{"formula": "Al1 B3 Fe10", "sg": "Fm-3m", "xc": "r2SCAN meta-GGA", "remark": "metallic, and in good metals electrons carry most of the heat", "Pugh ratio (K/G)": 2.26, "P-wave velocity V_P [km/s]": 6.60, "shear wave velocity [km/s]": 3.48, "mean sound speed [km/s]": 3.89, "θ_Debye [K]": 525, "amorphous limit of the lattice thermal conductivity [W/(m K)]": 1.5}
{"formula": "H4 Na1 O8 P1 S1", "sg": "P21", "case": "negative charge carriers (e⁻)", "xc": "HSE06+SOC", "Seebeck coefficient S at T = 600 K and doping concentration 1e+18 cm⁻³ [uV/K]": -500, "Seebeck coefficient S at T = 600 K and doping concentration 1e+19 cm⁻³ [uV/K]": -304, "Seebeck coefficient S at T = 600 K and doping concentration 1e+20 cm⁻³ [uV/K]": -128}
{"formula": "Cu2CdGeTeSe3", "sg": "Cm", "xc": "HSE06 hybrid DFT", "theoretical minimum vertical gap between the valence and conduction bands [eV]": 0.80}
{"formula": "Pd3 S8 V2", "sg": "P-3m1", "case": "p-type conduction", "xc": "HSE06+SOC", "Seebeck coefficient S at T = 600 K and doping concentration 1e+18 cm⁻³ [uV/K]": 719, "Seebeck coefficient S at T = 600 K and doping concentration 1e+19 cm⁻³ [uV/K]": 520, "Seebeck coefficient S at T = 600 K and doping concentration 1e+20 cm⁻³ [uV/K]": 324, "Seebeck coefficient S at T = 600 K and doping concentration 1e+21 cm⁻³ [uV/K]": 140}